{"formula": "ordered CuIn0.5Al0.5Se2", "sg": "I-4", "case": "+1.5% (001) biaxial strain", "xc": "DD-PBE0", "calculated band gap [eV]": 1.1}
{"formula": "Sr5PtAg2", "sg": "C2/c", "xc": "r²SCAN", "calculated band gap [eV]": 0.0}
{"formula": "CrNb2O6", "sg": "C2/c", "xc": "HSE06", "calculated band gap [eV]": 2.8}
{"formula": "Mg3Se2Te4Zn3", "sg": "P-4m2", "xc": "HSE06", "calculated band gap [eV]": 2.3}